DFT results

r2SCAN+rVV10 run on Al0.54Hf0.46O0.79N0.62 glass (remark: a learned potential made the glass; this method failed its lab check; its conductivities tend to be low) finished: Allen-Feldman thermal conductivity at 300 K = 0.838 W/(m K), thermal diffusivity at 300 K = 0.344 mm²/s
r2SCAN+rVV10 run on Al2O3-Na2O glass (molar ratio 65:35) (remark: a learned potential made the glass; this method failed its lab check; its conductivities tend to be low) finished: Allen-Feldman thermal conductivity at 300 K = 1.07 W/(m K), thermal diffusivity at 300 K = 0.474 mm²/s
r2SCAN+rVV10 run on amorphous La57Ta37Ba6 oxide (remark: a learned potential made the glass; this method failed its lab check; its conductivities tend to be low) finished: Allen-Feldman thermal conductivity at 300 K = 0.674 W/(m K), thermal diffusivity at 300 K = 0.311 mm²/s
r2SCAN+rVV10 run on HfO2-La2O3 glass (molar ratio 91.9:8.1) (remark: a learned potential made the glass; this method failed its lab check; its conductivities tend to be low) finished: Allen-Feldman thermal conductivity at 300 K = 0.827 W/(m K), thermal diffusivity at 300 K = 0.335 mm²/s
r2SCAN+rVV10 run on amorphous In45Sn40W15 oxide (remark: a learned potential made the glass; this method failed its lab check; its conductivities tend to be low) finished: Allen-Feldman thermal conductivity at 300 K = 0.705 W/(m K), thermal diffusivity at 300 K = 0.295 mm²/s
r2SCAN+rVV10 run on amorphous C78H16Si6 at 2.163 g/cm³ (remark: a learned potential made the glass; this method failed its lab check; its conductivities tend to be low) finished: Allen-Feldman thermal conductivity at 300 K = 1.31 W/(m K), thermal diffusivity at 300 K = 0.740 mm²/s
r2SCAN+rVV10 run on Te35Ge33Se32 glass (remark: a learned potential made the glass; this method failed its lab check; its conductivities tend to be low) finished: Allen-Feldman thermal conductivity at 300 K = 0.135 W/(m K), thermal diffusivity at 300 K = 0.108 mm²/s
r2SCAN+rVV10 run on amorphous Ta31Ti31Bi17Te21 oxide (remark: a learned potential made the glass; this method failed its lab check; its conductivities tend to be low) finished: Allen-Feldman thermal conductivity at 300 K = 0.658 W/(m K), thermal diffusivity at 300 K = 0.294 mm²/s
r2SCAN+rVV10 run on ZnO-Ga2O3-ZrO2 glass (molar ratio 64:16.3:19.8) (remark: a learned potential made the glass; this method failed its lab check; its conductivities tend to be low) finished: Allen-Feldman thermal conductivity at 300 K = 0.843 W/(m K), thermal diffusivity at 300 K = 0.318 mm²/s
r2SCAN+rVV10 run on HfO2-SiO2-Y2O3 glass (molar ratio 84.1:13.3:2.6) (remark: a learned potential made the glass; this method failed its lab check; its conductivities tend to be low) finished: Allen-Feldman thermal conductivity at 300 K = 0.771 W/(m K), thermal diffusivity at 300 K = 0.315 mm²/s
r2SCAN+rVV10 run on SiO2-P2O5 glass (molar ratio 90.1:9.9) (remark: a learned potential made the glass; this method failed its lab check; its conductivities tend to be low) finished: Allen-Feldman thermal conductivity at 300 K = 0.882 W/(m K), thermal diffusivity at 300 K = 0.523 mm²/s